r2SCAN+rVV10 run on ordered InSb0.25As0.75 in P-43m, #215 finished: volume-normalized absorption cross section of a small nanosphere in water (400–700 nm) = 8.1 μm²/μm³, volume-normalized absorption cross section of a small nanosphere in water (700–1350 nm) = 1.4 μm²/μm³
r2SCAN run on Mg4Pt2Ag3 in C2/m, #12 finished: volume-normalized absorption cross section of a small nanosphere in water (400–700 nm) = 28 μm²/μm³, volume-normalized absorption cross section of a small nanosphere in water (700–1350 nm) = 1.9 μm²/μm³
r2SCAN run on Sc4BiAsSe2 in P2/m, #10 finished: volume-normalized absorption cross section of a small nanosphere in water (400–700 nm) = 14 μm²/μm³, volume-normalized absorption cross section of a small nanosphere in water (700–1350 nm) = 11 μm²/μm³
r2SCAN run on BaPt2Ge2 in Cmcm, #63 finished: volume-normalized absorption cross section of a small nanosphere in water (400–700 nm) = 17 μm²/μm³, volume-normalized absorption cross section of a small nanosphere in water (700–1350 nm) = 4.7 μm²/μm³
r2SCAN run on Pr2Zn5Pb in Cmcm, #63 finished: volume-normalized absorption cross section of a small nanosphere in water (400–700 nm) = 12 μm²/μm³, volume-normalized absorption cross section of a small nanosphere in water (700–1350 nm) = 5.2 μm²/μm³
r2SCAN run on Mg2Ir5InSi2 in P4/mbm, #127 finished: volume-normalized absorption cross section of a small nanosphere in water (400–700 nm) = 19 μm²/μm³, volume-normalized absorption cross section of a small nanosphere in water (700–1350 nm) = 6.0 μm²/μm³
r2SCAN run on MgPt3Zn2 in Cmmm, #65 finished: volume-normalized absorption cross section of a small nanosphere in water (400–700 nm) = 20 μm²/μm³, volume-normalized absorption cross section of a small nanosphere in water (700–1350 nm) = 5.9 μm²/μm³
r2SCAN run on Ni3Au2Zn4 in C2/m finished: volume-normalized absorption cross section of a small nanosphere in water (400–700 nm) = 19 μm²/μm³, volume-normalized absorption cross section of a small nanosphere in water (700–1350 nm) = 5.0 μm²/μm³
r2SCAN run on SrSn2 in P63mc, #186 finished: volume-normalized absorption cross section of a small nanosphere in water (400–700 nm) = 7.5 μm²/μm³, volume-normalized absorption cross section of a small nanosphere in water (700–1350 nm) = 1.8 μm²/μm³
r2SCAN run on Sr2Pd6GeSb in C2/m, #12 finished: volume-normalized absorption cross section of a small nanosphere in water (400–700 nm) = 19 μm²/μm³, volume-normalized absorption cross section of a small nanosphere in water (700–1350 nm) = 7.5 μm²/μm³
r2SCAN run on HfNi2ZnSb2 in I-42d, #122 finished: volume-normalized absorption cross section of a small nanosphere in water (400–700 nm) = 8.9 μm²/μm³, volume-normalized absorption cross section of a small nanosphere in water (700–1350 nm) = 2.4 μm²/μm³
r2SCAN run on Y5BiP4 in R-3m, #166 finished: volume-normalized absorption cross section of a small nanosphere in water (400–700 nm) = 12 μm²/μm³, volume-normalized absorption cross section of a small nanosphere in water (700–1350 nm) = 7.1 μm²/μm³
r2SCAN run on SrPdPtSi2 in I-4m2 finished: volume-normalized absorption cross section of a small nanosphere in water (400–700 nm) = 32 μm²/μm³, volume-normalized absorption cross section of a small nanosphere in water (700–1350 nm) = 5.9 μm²/μm³
r2SCAN run on Pd2AuSn2 in P3m1 finished: volume-normalized absorption cross section of a small nanosphere in water (400–700 nm) = 18 μm²/μm³, volume-normalized absorption cross section of a small nanosphere in water (700–1350 nm) = 4.4 μm²/μm³
r2SCAN run on Sr3YAg4 in P4/mmm, #123 finished: volume-normalized absorption cross section of a small nanosphere in water (400–700 nm) = 33 μm²/μm³, volume-normalized absorption cross section of a small nanosphere in water (700–1350 nm) = 13 μm²/μm³
r2SCAN+rVV10 run on LaSe2 in I4/mmm, #139 finished: volume-normalized absorption cross section of a small nanosphere in water (400–700 nm) = 19 μm²/μm³, volume-normalized absorption cross section of a small nanosphere in water (700–1350 nm) = 10 μm²/μm³